First-principles data

crystal, case, theory, remark, hole eff. mass (directional harmonic avg.) [m_e], expt.
InP (indium(III) phosphide), "biaxially strained by +1.5% in the (001) plane, cell otherwise fixed", DFT-LDA, doubtful: the gap is so narrow that the bands may be inverted, 0.054, "unstrained InP (F-43m): hole mass = 0.6 m_e (298 K, density-of-states)"